Computed values

DFT-r2SCAN run on Ac3GaO6 (Cmc21) finished: cell volume (Z = 4) = 695.6 Å³, volume per atom = 17.39 Å³
r²SCAN+SOC run on HfZn3 (Pm-3m) finished: cell volume = 63.81 Å³, number of atoms in the cell = 4
DFT-r2SCAN run on ilmenite cadmium metastannate (R-3) finished: cell volume (hexagonal axes) = 393.3 Å³, number of atoms in the cell = 30
r²SCANh run on Na2SrGeS4 (R3c) finished: cell volume (hexagonal axes) = 3361 Å³, number of formula units Z = 18
DFT-r2SCAN run on MoAu8 (I4/mmm) finished: cell volume = 317.3 Å³, number of atoms in the cell = 18
DFT-r2SCAN run on PbSnS2 (R-3m) finished: cell volume (hexagonal axes, 24 atoms) = 614.6 Å³
PET-OMat-S (machine-learned potential) run on Sn3HgZn3S7 (R3m) finished: cell volume (hexagonal axes, 42 atoms) = 1116 Å³
WC run on Hf2SnGeO8 (Cmm2) finished: cell volume = 283.0 Å³, number of formula units Z = 2
SevenNet-0 (machine-learned potential) run on L10 FeNi (P4/mmm) finished: cell volume (2 atoms) = 22.60 Å³
DFT-r2SCAN run on Pd2Co2Ni2Si3 (Amm2) (remark: doubtful: a missing or small moment may come from starting with too little spin, or none) finished: cell volume (18 atoms) = 214.7 Å³, volume per atom = 11.93 Å³
PET-OMat-S (machine-learned potential) run on MnAuZn2 (P4/mmm) finished: cell volume (4 atoms) = 59.70 Å³
DFT (LDA) run on ordered Cd0.75Zn0.25Se (Amm2) finished: cell volume (16 atoms) = 413.4 Å³
MACE-MPA-0 (machine-learned potential) run on Al6S2OSe6 (Imm2) finished: cell volume = 733.0 Å³, number of atoms in the cell = 30
r²SCAN+rVV10 run on BaSn5S6 (Pmn21) finished: cell volume (24 atoms) = 619.0 Å³
DFT-HSE06 run on VAl2 (Cmmm) finished: cell volume = 171.9 Å³, number of formula units Z = 4
DFT (LDA) run on cubic titanium disulfide finished: cell volume = 856.5 Å³, number of formula units Z = 16
DFT-PBE run on aluminum orthoborate (C2/c) finished: cell volume (40 atoms) = 308.0 Å³
DFT-r2SCAN run on Pd3Pb2Te2 (R-3m) finished: cell volume (hexagonal axes, Z = 3) = 497.1 Å³
PBE+D3 run on NaCa2 (R-3m) finished: cell volume (hexagonal axes) = 698.2 Å³, number of atoms in the cell = 18, volume per atom = 38.79 Å³
DFT-r2SCAN run on SrAlGeH (P3m1) finished: cell volume (Z = 1) = 77.48 Å³, volume per atom = 19.37 Å³
r²SCAN+rVV10 run on USnF6 (P2/c) finished: cell volume (Z = 2) = 242.4 Å³
r²SCAN+rVV10 run on Rh5RuAl6 (Cmmm) finished: cell volume = 314.1 Å³, number of atoms in the cell = 24
DFT (LDA) run on SrOs2O6 (P-31m) finished: cell volume (Z = 1) = 119.4 Å³, volume per atom = 13.26 Å³
DFT-PBE run on Ta2MoCd (Fm-3m) finished: cell volume (16 atoms) = 287.3 Å³, volume per atom = 17.96 Å³